First-principles data

Compound	Space group	Case	Method	Remark	Result
(101)-oriented AcZnAsO surface	P4/nmm	7.6 Å film	BEEF-vdW	-	surface electron affinity 2.3 eV
Zr2SSe3	-	ultrathin sheet	SOGGA	-	electron affinity 5.1 eV
Ca2Hf3O8	C2/m	(110) surface, 16.4 Å film	DFT-r2SCAN	-	surface electron affinity 1.8 eV
Cs2PdH2	Pnnm	(001) surface, 13.6 Å film	DFT (LDA)	-	surface electron affinity 1.6 eV
(210)-oriented Ca6ZrSe8 surface	Fm-3m	terminated by Se over Ca4Se2, from the bulk band edges	DFT-HSE06	-	surface electron affinity 2.8 eV
In3GaTe4	-	sheet, -1.5% uniaxial strain along a shortest lattice vector	rSCAN	doubtful	electron affinity 4.0 eV
(001)-oriented Ba2Pd(AsO4)2 surface	C2/m	terminated by O over O and Ba, from the bulk band edges	DFT-HSE06	-	surface electron affinity 2.9 eV
(112)-oriented Ag2Cu2O3 surface	I41/amd	terminated by a half-occupied layer of AgCuO2 over AgCuO, from the bulk band edges	DFT-HSE06	-	surface electron affinity 4.0 eV
(210)-oriented Zn2SiO4-III surface	Pnma	terminated by O over Zn and O, from the bulk band edges	DFT-r2SCAN	-	surface electron affinity 4.3 eV
(102)-oriented Sr2RhF7 surface	P21/c	terminated by F over 4 F and SrRh, from the bulk band edges	DFT-HSE06	-	surface electron affinity 3.7 eV
(110)-oriented Al4Sb3As surface	P-43m	terminated by Al2SbAs over Al, from the bulk band edges	DFT-HSE06	-	surface electron affinity 3.8 eV
(010)-oriented Ag3PS4 surface	Pmn21	terminated by 2 S over 2 Ag, from the bulk band edges	DFT-HSE06	-	surface electron affinity 3.9 eV
(011)-oriented Na2CrO4·4H2O surface	P21/c	terminated by H over H and Na2O3, from the bulk band edges	DFT-HSE06	-	surface electron affinity 3.0 eV
BaSn2S5	Pccn	(010) surface, ending in half a plane of BaS over S, from the bulk band edges	DFT-HSE06	-	surface electron affinity 3.3 eV
(110)-oriented SnPo surface	F-43m	12.7 Å film	mTASK	-	surface electron affinity 3.8 eV
(001)-oriented ZrS3 surface	P21/m	terminated by 2 S over Zr, from the bulk band edges	r2SCAN+rVV10	-	surface electron affinity 4.8 eV
(10-2)-oriented monoclinic MnSb2S4 surface	-	terminated by Sb over S, S, S and S, from the bulk band edges	r2SCAN+rVV10	-	surface electron affinity 3.4 eV
(110)-oriented Ag2SnTiS4 surface	Pmn21	10.5 Å film	DFT-r2SCAN	-	surface electron affinity 4.1 eV
(11-24)-oriented Ba3(BO3)P surface	P63/mmc	terminated by O over Ba, from the bulk band edges	DFT-r2SCAN	The ionisation energy lies outside the usual range, so it may be wrong	surface electron affinity -0.1 eV
(001)-oriented CuBe2GaSe4 surface	I-42m	terminated by a half-occupied layer of Be over 2 Se, from the bulk band edges	DFT-r2SCAN	-	surface electron affinity 3.1 eV
(10-1)-oriented C14H18O12S2Zn surface	P-1	terminated by O (out of CH2O2S) over H2O (out of H4O), 2 H (out of H4O), CH2OS (out of CH2O2S) and C, from the bulk band edges	r2SCAN+rVV10	-	surface electron affinity 4.0 eV
PbPo	Fm-3m	(001) surface, 16.4 Å film	DFT-HSE06	-	surface electron affinity 3.9 eV
(010)-oriented Mg2Cd3S5 surface	Imm2	10.2 Å film	DFT (LDA)	-	surface electron affinity 3.9 eV
(11-1)-oriented Sr5Si2N6 surface	C2/c	terminated by Sr over N, from the bulk band edges	DFT-HSE06	-	surface electron affinity -0.1 eV